DFT results

Q: What does MACE-MPA-0+D3(BJ) (machine-learned potential) give for In4TeSeS2 [P3m1]?
A: The cell volume V is 477.2 Å³ and the number of formula units Z is 2.

Task: estimate the r²SCAN+rVV10 result for the strontium tin iodide Sr$_{3}$SnI$_{2}$ [#12].
Answer: cell volume V 966.7 Å³ and number of atoms in the cell 24

Q: What does r²SCAN give for Rb3SbSe3 [P213]?
A: The cell volume V (Z = 4) is 1073 Å³.

Q: What does r²SCAN give for the nickel palladium phosphide NiPd$_{5}$P [#123]?
A: The cell volume V (Z = 1) is 102.0 Å³.

Q: What does LDA give for the yttrium palladium aluminum silicide YPdAlSi$_{2}$ [#119]?
A: The cell volume V is 162.9 Å³ and the number of atoms in the cell is 10.

Q: What does GGA-PBEsol give for TaRu$_{3}$ intermetallic [#221]?
A: The cell volume V is 57.26 Å³ and the number of atoms in the cell is 4.

Task: estimate the r²SCAN result for HfZrSi4 [Amm2].
Answer: cell volume V 197.6 Å³, number of atoms in the cell 12 and volume per atom 16.47 Å³

Task: estimate the CHGNet 0.3.0 (machine-learned potential) result for the silver zinc tin sulfide Ag$_{2}$ZnSnS$_{4}$ [#121].
Answer: cell volume V (Z = 2) 377.5 Å³

Q: What does r²SCAN give for LiAl$_{2}$Pt$_{3}$Pd$_{6}$ intermetallic [#12]?
A: The cell volume V is 347.8 Å³, the number of atoms in the cell is 24 and the volume per atom is 14.49 Å³.

Task: estimate the r²SCAN result for the manganese iron hydride Mn$_{3}$FeH [#123].
Answer: cell volume V (Z = 1) 56.20 Å³

Q: What does GGA-PBEsol give for YZr$_{2}$Ni$_{2}$ intermetallic [#139]?
A: The cell volume V (Z = 2) is 194.4 Å³.

Q: What does r²SCAN give for the indium chloride InCl$_{3}$ [#12]?
A: The cell volume V (Z = 4) is 453.4 Å³ and the volume per atom is 28.34 Å³.

Q: What does r²SCAN give for YLuAl2O6 [P-3m1]?
A: The cell volume V (10 atoms) is 115.4 Å³.

Q: What does GGA-PBEsol give for Ca2AsP5 [Cm]?
A: The cell volume V is 316.1 Å³, the number of formula units Z is 2 and the volume per atom is 19.76 Å³.

Q: What does MACE-MPA-0+D3(BJ) (machine-learned potential) give for TiGeO$_{4}$ [#26]?
A: The cell volume V (12 atoms) is 147.3 Å³.

Q: What does MACE-MPA-0 (machine-learned potential) give for Mg2Cd2S3Se [P4/mmm]?
A: The cell volume V is 162.1 Å³, the number of formula units Z is 1 and the volume per atom is 20.26 Å³.

Q: What does r²SCAN give for MgHfCuZn intermetallic [#44]?
A: The cell volume V (Z = 2) is 130.4 Å³.

Task: estimate the MS-PBEl result for the indium nitride InN [#216].
Answer: cell volume V (Z = 4) 127.6 Å³ and volume per atom 15.95 Å³

Q: What does MACE-MPA-0 (machine-learned potential) give for Re3MoSb2S4 [Pm]?
A: The cell volume V is 187.7 Å³ and the number of atoms in the cell is 10.

Task: estimate the PET-MAD-S 1.6 (machine-learned potential) result for HfSnSi$_{2}$O$_{8}$ [#35].
Answer: cell volume V 238.3 Å³ and number of formula units Z 2

Task: estimate the GGA-PBE result for Cd2Hg2S3Se [P3m1].
Answer: cell volume V (8 atoms) 219.1 Å³

Q: What does PBE+D3(BJ) give for the bismuth sulfide Bi$_{2}$S$_{3}$ [#12]?
A: The cell volume V is 254.7 Å³, the number of atoms in the cell is 10 and the volume per atom is 25.47 Å³.

Q: What does GGA-PBE give for the tungsten phosphide WP [#187]?
A: The cell volume V is 29.31 Å³, the number of atoms in the cell is 2 and the volume per atom is 14.66 Å³.

Q: What does GGA-PBEsol give for the neptunium phosphide NpP [#225]?
A: The cell volume V is 168.4 Å³ and the number of atoms in the cell is 8.